First-principles data

- rhombohedral ordered Hg0.2Zn0.8S0.2Te0.8 [R3m], uniaxially strained by +0.5% along [1-100]: DFT (PBEsol) min. optical phonon freq. at Γ (imag. as negative) 19.57 cm⁻¹
- orthorhombic Dy(CN2)F [Cmcm], boron replacing carbon: r2SCAN, against HSE06's band edges (remark: 4f levels left out) energy of the defect's acceptor level (E_VBM = 0) 0.87 eV, energy separation between the deepest defect level and the nearest band edge 0.87 eV
- tetragonal Ba-Rh-Zn-In compound BaRhZn2In [P4/mmm]: DFT (r2SCAN) Vzz at the Ba nucleus -0.68 ×10²¹ V/m², EFG asymmetry parameter η at the Ba site 0.00, absolute value of the nuclear quadrupole coupling constant of barium 3.87 MHz, highest nuclear quadrupole resonance frequency of barium 1.94 MHz, Vzz at the Rh nucleus 1.40 ×10²¹ V/m², EFG asymmetry parameter η at the Rh site 0.00
- SrLaAl [Cmcm]: DFT (r2SCAN) bulk modulus 23 GPa
- orthorhombic C4H16Cl6N2Pt [Immm]: rVV10 (remark: doubtful) electron band mass 1.52 m_e
- LaIr5 contact on 4H-SiC(000-1): r2SCAN with HSE06 band edges (remark: this method failed its lab check) φBp 2.01 eV
- orthorhombic CaNi2O4 (calcium nickel oxide) [Pbcm]: r2SCAN+U Vzz at the Ca nucleus 2.53 ×10²¹ V/m², EFG asymmetry parameter η at the Ca site 0.16, absolute value of the nuclear quadrupole coupling constant of calcium 2.49 MHz, highest nuclear quadrupole resonance frequency of calcium 0.533 MHz, Vzz at the Ni nucleus -3.30 ×10²¹ V/m², EFG asymmetry parameter η at the Ni site 0.95
- triclinic C32H30Cu2N6O6 [P-1]: r2SCAN+rVV10 average Bader volume of N 12.1 Å³, average Bader volume of H 6.2 Å³, average Bader volume of Cu 11.1 Å³, average Bader volume of C 9.3 Å³, average Bader volume of O 15.5 Å³
- cubic LiTl2CrF6 (lithium thallium chromium fluoride) [Fm-3m], (111) surface plane: DFT (r2SCAN) VBM depth below vacuum 5.37 eV
- monoclinic lithium trititanate [P21/m]: DD-r2SCANH DD-r²SCANH Eg(min. direct) − Eg(fundamental) 0.05 eV
- Zr3TiSb4 [P3m1]: SevenNet-l3i5 (machine-learned potential) formation energy from the elements -0.61 eV atom⁻¹
- monoclinic Sr-Ag-Au compound Sr20Ag17Au16 [Cm]: r2SCAN+rVV10 atomic volume 27.1 Å^3/atom
- triclinic Ag-Al compound Ag4Al5 [P-1]: hybrid DFT (HSE06) (remark: doubtful: it includes the strain energy of another functional's geometry) formation energy from the elements -0.02 eV atom⁻¹
- orthorhombic copper selenate [Pnma]: DFT (r2SCAN) root-mean-square displacement of Cu along one axis at 0 K 0.045 Å, root-mean-square displacement of Se along one axis at 0 K 0.036 Å, root-mean-square displacement of O along one axis at 0 K 0.062 Å
- PtO2 [P63mc]: r2SCAN+rVV10 effective hole mass parallel to the ab plane 4.0 m_e, hole eff. mass (c direction) 4.4 m_e
- YPt2ZnGa [I-4m2]: DFT (r2SCAN) modulus of rigidity (G) 28.8 GPa, E 80.6 GPa, Poisson's ratio 0.40, ρ_calc 11.2 g/cc, inverse volume compressibility 128 GPa, elastic anisotropy (universal index) 0.78
- wurtzstannite copper zinc germanium sulfide: HSE06+SOC conductivity-to-relaxation-time ratio (undoped, a direction, 900 K) 9.6e-05 ×10¹⁸ per Ω m s, intrinsic electrical conductivity in the b direction divided by the relaxation time at 900 K 5.2e-05 ×10¹⁸ per Ω m s, relaxation-time-normalized electrical conductivity of the undoped crystal parallel to the c axis at 900 K 6.5e-05 ×10¹⁸ per Ω m s
- orthorhombic La-Ga-Al compound La2Ga3Al2 [Cmcm]: DFT (r2SCAN) volume-normalised absorption cross-section of a small spherical particle in water over 400–700 nm 13 μm²/μm³, volume-normalised absorption cross-section of a small spherical particle in water over 700–1350 nm 4.5 μm²/μm³
- orthorhombic La-Ir-Al compound LaIrAl2 [Cmcm]: DFT (r2SCAN) (remark: metallic, and in good metals electrons carry most of the heat) B/G ratio 2.45, speed of longitudinal sound waves 4.17 km s⁻¹, shear wave velocity 2.14 km s⁻¹, average sound velocity 2.40 km s⁻¹, Debye temp. 259 K, κL,min 0.62 W/m-K
- hexagonal Ni-Pd compound NiPd3 [P63/mmc]: DFT (r2SCAN) mean Bader charge on nickel atoms 0.42 e, mean Bader charge on palladium atoms -0.14 e
- Mg4LaY [F-43m], In substituting for Mg, 1 in 32: DFT (r2SCAN) DOS within ~0.4 eV of EF 0.919 states/eV per atom
- monoclinic Y2CrTiO6 (yttrium chromium titanium oxide) [P21/c]: r2SCAN+U Vzz at the Ti nucleus 6.42 ×10²¹ V/m², EFG asymmetry parameter η at the Ti site 0.69, absolute value of the nuclear quadrupole coupling constant of titanium 38.3 MHz, highest nuclear quadrupole resonance frequency of titanium 7.80 MHz
- monoclinic Cs2AgF8 (cesium silver fluoride) [C2/m]: DFT (r2SCAN) convex hull distance ΔE_hull 47 meV/atom, cohesive energy (E_coh) 2.66 eV atom⁻¹, ρ_calc 4.02 g/cc
- monoclinic Ba4PtSeBr2 [P2/m]: r2SCAN+rVV10 bare plasma frequency ωpl 1.56 eV, rms band velocity at the Fermi level 2.94 ×10⁵ m/s, resistivity–mean free path product (ρλ) 63.3 ×10⁻¹⁶ Ω m², lowest plasma frequency ωp 0.69 eV, maximum plasma energy ħω_p 2.33 eV, best-axis ρλ 30.1 ×10⁻¹⁶ Ω m²